{"formula": "magnesium beryllium bromide (Mg₂BeBr₆)", "sg": "C2/c", "xc": "r²SCAN+rVV10", "energy above the convex hull [meV/atom]": 86, "E_coh per atom [eV per atom]": 3.26, "crystal density [g/cc]": 3.36}
{"formula": "intermetallic WMo₂Cr", "sg": "F4̄3m", "case": "-2.25% biaxial (001) strain at constant perpendicular cell length", "xc": "LDA", "remark": "without LO-TO splitting", "highest optical phonon frequency at Γ [cm⁻¹]": 287}
{"formula": "intermetallic U₄CoGa₁₂", "sg": "Im3̄m", "xc": "r²SCAN", "U 6d contribution to N(E_F) in states per eV per U atom": 0.22, "U 5f contribution to N(E_F) in states per eV per U atom": 0.50, "Co 3d contribution to N(E_F) in states per eV per Co atom": 0.39, "Ga 4s contribution to N(E_F) in states per eV per Ga atom": 0.011, "Ga 4p contribution to N(E_F) in states per eV per Ga atom": 0.084}
{"formula": "intermetallic Sr₂MgIn₃Sn₄", "sg": "P4̄m2", "xc": "r²SCAN", "Bader partial charge averaged over Sr sites [e]": 1.44, "Bader partial charge averaged over Mg sites [e]": 1.38, "Bader partial charge averaged over In sites [e]": -0.12, "Bader partial charge averaged over Sn sites [e]": -0.97}
{"formula": "Ba2Rh3AgBi4", "sg": "P-4m2", "xc": "r²SCAN+rVV10", "width of the photon-energy range with hyperbolic dispersion [eV]": 0.00, "average interband dielectric loss factor ε″ over the 800–2500 nm band": 30}
{"formula": "Na2Te", "sg": "Fm-3m", "xc": "r²SCAN and r²SCAN+rVV10", "static k value": 6.7}
{"formula": "Al₅P₃Sb₂", "sg": "R3m", "xc": "r²SCAN", "lowest zone-center optical phonon frequency (negative if imaginary) [cm⁻¹]": 45.11}
{"formula": "Mg₅(BO₃)₃F", "sg": "Pnma", "xc": "r²SCAN", "c_v at 298 K [J/g·K]": 0.901}
{"formula": "Ruddlesden-Popper SrSm₂Al₂O₇", "xc": "r²SCAN", "first moment of the normalized strontium partial phonon density of states [cm⁻¹]": 149, "first moment of the normalized samarium partial phonon density of states [cm⁻¹]": 146, "first moment of the normalized aluminum partial phonon density of states [cm⁻¹]": 436, "first moment of the normalized oxygen partial phonon density of states [cm⁻¹]": 437}
{"formula": "GdPdSb", "case": "(10-10) film, about 8 Å thick, with Au for the outermost Pd", "xc": "HSE", "calculated band gap [eV]": 0.00}
{"formula": "IrF3", "sg": "Fd-3m", "xc": "r²SCAN", "n-type DOS effective mass [m_e]": 7.9, "effective density of states in the conduction band at 300 K [per cm³]": 5.5e+20, "energy separation between the two lowest conduction bands [eV]": 0.00, "effective mass of a hole (m*_h) [m_e]": 4.7, "hole DOS mass m_dh [m_e]": 13, "effective density of states in the valence band at 300 K [per cm³]": 1.1e+21}
{"formula": "copper tantalum selenide (CuTa₄Se₈)", "sg": "P6₃/mmc", "xc": "r²SCAN", "absorption cross section per particle volume (C_abs/V) for a small sphere immersed in water, 400 to 700 nm [μm²/μm³]": 5.6, "absorption cross section per particle volume (C_abs/V) for a small sphere immersed in water, 700 to 1350 nm [μm²/μm³]": 7.0}